Simulation summary

SrTaF7 (P21/m) by DFT-r2SCAN -> cell volume (18 atoms) 235.7 Å³, volume per atom 13.09 Å³
Au2I4Mg (P2/m) by DFT-r2SCAN -> cell volume (7 atoms) 266.3 Å³
BaO12PbSr2Ti4 (P4/mmm) by MACE-MPA-0+D3(BJ) (machine-learned potential) -> cell volume (Z = 1) 246.1 Å³
GeNi3Si2 (Pm) by DFT-PBEsol -> cell volume (Z = 2) 142.0 Å³
AsAu2InSe4 (P1) by DFT-PBEsol -> cell volume (8 atoms) 209.6 Å³
ordered Ba0.8Ca0.2Te (R-3m) by optB88-vdW -> cell volume (hexagonal axes, 30 atoms) 1236 Å³
Cs6Lu8O18 (P-1) by DFT-r2SCAN -> cell volume 1175 Å³, number of atoms in the cell 64
BLi5O4 (P2_1/m) by r2SCAN+rVV10 -> cell volume (Z = 2) 150.6 Å³
sodium hydride (R3m) by BLYP -> cell volume (hexagonal axes, Z = 6) 173.6 Å³, volume per atom 14.46 Å³
Al5Sr (F-43m) by DFT-r2SCAN -> cell volume 499.0 Å³, number of formula units Z 4, volume per atom 20.79 Å³
AsLiPb (P6_3mc) by DFT-r2SCAN -> cell volume (Z = 2) 179.2 Å³, volume per atom 29.86 Å³
Mg4Sn3 (Immm) by DFT-HSE06 -> cell volume 327.9 Å³, number of atoms in the cell 14
Co2AgCu2 (R-3m) by EAM (force field) -> cell volume (hexagonal axes, 15 atoms) 193.9 Å³
rock-salt CsBr (Fm-3m) by DFT-r2SCAN -> cell volume 391.9 Å³, number of formula units Z 4
Ag3Ni3Sn2 (Pmm2) by MACE-MPA-0 (machine-learned potential) -> cell volume (Z = 1) 129.0 Å³
SnO2 (C2/m) by DFT-r2SCAN -> cell volume 252.1 Å³, number of formula units Z 6
Hg2SeTe (P3m1) by PET-MAD-S 1.6 (machine-learned potential) -> cell volume 130.8 Å³, number of formula units Z 1
BaBrCaSb (R-3m) by DFT-PBEsol -> cell volume (hexagonal axes) 890.7 Å³, number of formula units Z 6
FePd2Ni (I4/mmm) by PET-OMat-S (machine-learned potential) -> cell volume 107.8 Å³, number of formula units Z 2, volume per atom 13.48 Å³
HfIr (P4/mmm) by AM05 -> cell volume 33.61 Å³, number of formula units Z 1
Gd3InO6 (R-3) by DFT-r2SCAN -> cell volume (hexagonal axes) 903.6 Å³, number of atoms in the cell 60
BiPbPd6 (P4/mmm) by SevenNet-0 (machine-learned potential) -> cell volume 141.6 Å³, number of atoms in the cell 8, volume per atom 17.71 Å³
Nb7Co6 (R-3m) by MACE-MPA-0 (machine-learned potential) -> cell volume (hexagonal axes) 562.0 Å³, number of atoms in the cell 39
BaTiS4 (C2/c) by DFT-PBEsol -> cell volume (Z = 4) 641.6 Å³